Computed values

Within r2SCAN meta-GGA, Y4GaGe3 (space group Pmm2) is found to have a formation energy of -0.9 eV/atom.

PtSi64 (space group P-43m) was studied in r2SCAN meta-GGA, where its formation energy equals 0.0 eV/atom.

TlCdMnBr5 (space group C2/c) was studied in r²SCAN+U+rVV10, where its formation energy equals -1.0 eV/atom.

Rb2Se2O7 (space group C2/c) was studied in r2SCAN meta-GGA, where its formation energy equals -1.2 eV/atom.

BaBeSe2 (space group I-42d, no. 122) was studied in r²SCANh, where its formation energy equals -1.6 eV/atom.

SrIrGe2Si (space group I4mm) was studied in r2SCAN meta-GGA, where its formation energy equals -0.6 eV/atom.

Li2GeTe3 (space group Cm, no. 8) (Cm-ordered) was studied in r2SCAN meta-GGA, where its formation energy equals -0.5 eV/atom.

Within r²SCAN+rVV10, NiAlSb (space group Pmmn, no. 59) is found to have a formation energy of -0.1 eV/atom.

In12Ga3Sn (space group Pmmm, no. 47) was studied in r2SCAN meta-GGA, where its formation energy equals 0.1 eV/atom.

Zr2ZnN (space group Cmcm, no. 63) was studied in r2SCAN meta-GGA, where its formation energy equals -1.2 eV/atom.

Within r2SCAN meta-GGA, CdTeS3 (space group P21/c) is found to have a formation energy of -0.3 eV/atom.

HgZn4SSe4 (space group I-4m2, no. 119) was studied in PET-OMat-S (machine-learned potential), where its formation energy equals -0.6 eV/atom.

Within r2SCAN meta-GGA, LaNi2SnSb (space group P4/nmm, no. 129) is found to have a formation energy of -0.6 eV/atom.

FeIr5 (space group P2/m, no. 10) was studied in r2SCAN meta-GGA, where its formation energy equals -0.1 eV/atom.

KAg3F6 (space group Cmmm, no. 65) was studied in r2SCAN meta-GGA, where its formation energy equals -1.6 eV/atom.

Within r2SCAN meta-GGA, La2Hg3 (space group Cmcm, no. 63) is found to have a formation energy of -0.6 eV/atom.